{"compound": "Sr6N2Te3", "space_group": "R-3c", "method": "r2SCAN+rVV10", "modulus of elasticity in shear [GPa]": 28.9, "elastic modulus (E) [GPa]": 70.9, "Poisson ratio (ν)": 0.23, "D_calc [g/cc]": 4.87, "K [GPa]": 43.4, "A_U": 0.22}
{"compound": "orthorhombic Sc7Sn3N2", "space_group": "Cmmm, orthorhombic", "method": "r²SCAN", "calculated band gap including spin-orbit coupling [eV]": 0.00}
{"compound": "orthorhombic TiW2NbO8", "space_group": "Pmmm, orthorhombic", "system": "neutral tungsten-site vacancy (site 2 of 2), supercell of 36 atoms", "method": "r²SCAN", "average displacement of first-nearest-neighbor atoms away from the defect site [Å]": 0.133, "max. displacement of host atoms [Å]": 0.281}
{"compound": "caesium silver bismuth chloride double perovskite", "space_group": "Fm-3m, cubic", "method": "r2SCAN shifted to the HSE06 gap with spin–orbit coupling", "n(0)": 2.04, "electronic part of the relative permittivity (ε_el)": 4.15, "index of refraction n for 589 nm light": 2.20, "energy at which direct absorption first reaches 1 per micrometre [eV]": 2.83, "calculated excess of the optical onset over the energy gap [eV]": 0.51, "energy at which direct absorption first reaches 10 per micrometre [eV]": 2.93}
{"compound": "trigonal Cs2Pt2In", "space_group": "P-3m1, trigonal", "method": "r2SCAN+rVV10", "E_f [eV/atom]": -0.31}
{"compound": "ordered Hf0.5Zr0.5O2", "space_group": "Pc, monoclinic", "system": "yttrium–tungsten complex (Y_Hf–W_Hf), alloy in an ordered configuration", "method": "PBE0", "binding energy for (W_Hf–Y_Hf)^+ from W_Hf^2+ + Y_Hf^- (> 0 is attractive) [eV]": 0.44, "binding energy for (W_Hf–Y_Hf)^0 from W_Hf^+ + Y_Hf^- (> 0 is attractive) [eV]": 0.25, "binding energy for (W_Hf–Y_Hf)^- from W_Hf^0 + Y_Hf^- (> 0 is attractive) [eV]": 0.01, "binding energy for (W_Hf–Y_Hf)^2- from W_Hf^- + Y_Hf^- (> 0 is attractive) [eV]": -0.09}
{"compound": "tetragonal BaNi2As2", "space_group": "I4/mmm", "method": "SevenNet-l3i5 (machine-learned potential)", "E_f [eV/atom]": -0.68}
{"compound": "orthorhombic copper manganese arsenide", "space_group": "Pnma, orthorhombic", "method": "r²SCAN", "net spin moment [μB per atom]": 0.00}
{"compound": "orthorhombic C8H6Br2CdN4(011)", "space_group": "Cmcm, orthorhombic", "system": "terminated by 2 H, with 4 H beneath, from the bulk band edges", "method": "r2SCAN+rVV10", "surface IP [eV]": 6.50}
{"compound": "La5AgIn4", "space_group": "P4/mmm", "method": "r²SCAN", "K [GPa]": 49.0}
{"compound": "tetragonal Sr2Pd4ZnSb3", "space_group": "P-4m2, tetragonal", "method": "r²SCAN", "L* value": 78, "redness (a*)": -2, "yellowness (b*)": 16, "metric chroma C*_ab": 17}
{"compound": "tetragonal CuInSn(101)", "space_group": "P42/mmc, tetragonal", "system": "film thickness 3.6 Å", "method": "r²SCAN", "density of states within about 0.2 eV of the Fermi energy [states/eV per atom]": 0.465}
{"compound": "tetragonal EuSnP", "space_group": "P4/nmm, tetragonal", "system": "neutral europium-site vacancy, Eu-rich conditions", "method": "r2SCAN+rVV10", "unrelaxed formation energy E_f [eV]": 4.67, "net magnetic moment change Δμ [μ_B]": -7.4}
{"compound": "hexagonal Pt2TaGa", "space_group": "P63/mmc, hexagonal", "method": "r²SCAN", "E_f [eV/atom]": -0.65}
{"compound": "AlNbO4", "space_group": "F-43m", "method": "GGA-PBEsol", "remark": "doubtful", "hole effective mass (harmonic mean over directions) [m_0]": 2.311}
{"compound": "Mg4ZnIn5", "space_group": "P4/mmm", "method": "r²SCAN", "worst-axis resistivity scaling figure of merit ρ_0 × λ [×10⁻¹⁶ Ω m²]": 12.6}